- MgSiAsP in #9, n-type conduction: HSE06 + spin-orbit coupling highest power factor over relaxation time (300 K) 5.6 ×10¹⁰ W/(m K² s), highest power factor over relaxation time (600 K) 20 ×10¹⁰ W/(m K² s), highest power factor over relaxation time (900 K) 39 ×10¹⁰ W/(m K² s)
- Ba2Ge in #62, n-type conduction: HSE06 + spin-orbit coupling highest power factor over relaxation time (with a coefficient of at least 100 microvolt per K, 900 K) 16 ×10¹⁰ W/(m K² s)
- Cu3VSe4 in P-43m, holes: r2SCAN + spin-orbit coupling (remark: The undoped crystal's own electrons and holes change the coefficient by 10 μV/K or more up to 10¹⁸ per cm³ at 900 K, and the second set's often at heavier doping and lower temperature too. Those values hang on the gap, and on giving electrons and holes the same relaxation time. r2SCAN usually makes a gap too narrow. HSE06 gives these bands a gap of 1.69 eV) highest power factor over relaxation time (300 K) 14 ×10¹⁰ W/(m K² s), highest power factor over relaxation time (600 K) 38 ×10¹⁰ W/(m K² s), highest power factor over relaxation time (900 K) 54 ×10¹⁰ W/(m K² s)
- Na2TiF6 in #150, n-type conduction: HSE06 + spin-orbit coupling (remark: The electrons are so heavy that they may hop rather than move in bands, which the calculation assumes) highest power factor over relaxation time (300 K) 0.74 ×10¹⁰ W/(m K² s), highest power factor over relaxation time (600 K) 0.56 ×10¹⁰ W/(m K² s), highest power factor over relaxation time (900 K) 0.41 ×10¹⁰ W/(m K² s)
- RuSbAs in #31, n-type conduction: HSE06 + spin-orbit coupling highest power factor over relaxation time (300 K) 7.6 ×10¹⁰ W/(m K² s), highest power factor over relaxation time (600 K) 22 ×10¹⁰ W/(m K² s), highest power factor over relaxation time (900 K) 44 ×10¹⁰ W/(m K² s)
- GeAs2O7 in #2, hole transport: r2SCAN + spin-orbit coupling (remark: The holes are so heavy that they may hop rather than move in bands, which the calculation assumes) highest power factor over relaxation time (300 K) 7.3 ×10¹⁰ W/(m K² s), highest power factor over relaxation time (600 K) 13 ×10¹⁰ W/(m K² s), highest power factor over relaxation time (900 K) 14 ×10¹⁰ W/(m K² s)
- ordered ZnSe0.2S0.8 in #119, hole transport: r2SCAN + spin-orbit coupling highest power factor over relaxation time (with a coefficient of at least 100 microvolt per K, 300 K) 8.6 ×10¹⁰ W/(m K² s)
- Cs(NH3)NH2 in #62, hole transport: r2SCAN + spin-orbit coupling (remark: The holes are so heavy that they may hop rather than move in bands, which the calculation assumes) highest power factor over relaxation time (300 K) 12 ×10¹⁰ W/(m K² s), highest power factor over relaxation time (600 K) 13 ×10¹⁰ W/(m K² s), highest power factor over relaxation time (900 K) 11 ×10¹⁰ W/(m K² s)
- CaAgSb in #62, hole transport: r2SCAN + spin-orbit coupling (remark: The undoped crystal's own electrons and holes change the coefficient by 10 μV/K or more up to 10¹⁸ per cm³ at 300 K, up to 10¹⁹ at 600 K and up to 10¹⁹ at 900 K, and the second set's often at heavier doping and lower temperature too. Those values hang on the gap, and on giving electrons and holes the same relaxation time. r2SCAN usually makes a gap too narrow. HSE06 gives these bands a gap of 0.33 eV) highest power factor over relaxation time (with a coefficient of at least 100 microvolt per K, 600 K) 4.9 ×10¹⁰ W/(m K² s), highest power factor over relaxation time (with a coefficient of at least 100 microvolt per K, 900 K) 11 ×10¹⁰ W/(m K² s)
- Nd2O2S in P-3m1, electrons: r2SCAN + spin-orbit coupling highest power factor over relaxation time (300 K) 6.6 ×10¹⁰ W/(m K² s), highest power factor over relaxation time (600 K) 18 ×10¹⁰ W/(m K² s), highest power factor over relaxation time (900 K) 31 ×10¹⁰ W/(m K² s)
- BeZnSn2As4 in #121, n-type conduction: r2SCAN + spin-orbit coupling (remark: The undoped crystal's own electrons and holes change the coefficient by 10 μV/K or more up to 10¹⁸ per cm³ at 600 K and up to 10¹⁹ at 900 K, and the second set's often at heavier doping and lower temperature too. Those values hang on the gap, and on giving electrons and holes the same relaxation time. r2SCAN usually makes a gap too narrow. HSE06 gives these bands a gap of 0.73 eV) highest power factor over relaxation time (300 K) 3.9 ×10¹⁰ W/(m K² s), highest power factor over relaxation time (600 K) 15 ×10¹⁰ W/(m K² s), highest power factor over relaxation time (900 K) 30 ×10¹⁰ W/(m K² s)
- Ca2MgWO6 in #14, n-type conduction: r2SCAN + spin-orbit coupling highest power factor over relaxation time (300 K) 12 ×10¹⁰ W/(m K² s), highest power factor over relaxation time (600 K) 21 ×10¹⁰ W/(m K² s), highest power factor over relaxation time (900 K) 22 ×10¹⁰ W/(m K² s)
- TiSn7O16 in #71, n-type conduction: r2SCAN + spin-orbit coupling highest power factor over relaxation time (300 K) 2.5 ×10¹⁰ W/(m K² s), highest power factor over relaxation time (600 K) 6.7 ×10¹⁰ W/(m K² s), highest power factor over relaxation time (900 K) 12 ×10¹⁰ W/(m K² s)
- Cu3VTe3Se in R3m, holes: HSE06 + spin-orbit coupling highest power factor over relaxation time (with a coefficient of at least 100 microvolt per K, 300 K) 2.5 ×10¹⁰ W/(m K² s), highest power factor over relaxation time (with a coefficient of at least 100 microvolt per K, 600 K) 15 ×10¹⁰ W/(m K² s)
- BaSbO2Cl in #63, hole transport: HSE06 + spin-orbit coupling highest power factor over relaxation time (300 K) 9.8 ×10¹⁰ W/(m K² s), highest power factor over relaxation time (600 K) 18 ×10¹⁰ W/(m K² s), highest power factor over relaxation time (900 K) 24 ×10¹⁰ W/(m K² s)
- RuTe2 in Pa-3, holes: r2SCAN + spin-orbit coupling (remark: The undoped crystal's own electrons and holes change the coefficient by 10 μV/K or more up to 10¹⁸ per cm³ at 300 K, up to 10²⁰ at 600 K and up to 10²¹ at 900 K, and the second set's often at heavier doping and lower temperature too. Those values, of which some even have their sign reversed, hang on the gap, and on giving electrons and holes the same relaxation time. r2SCAN usually makes a gap too narrow. HSE06 gives these bands a gap of 0.72 eV) highest power factor over relaxation time (300 K) 36 ×10¹⁰ W/(m K² s), highest power factor over relaxation time (600 K) 48 ×10¹⁰ W/(m K² s), highest power factor over relaxation time (900 K) 47 ×10¹⁰ W/(m K² s)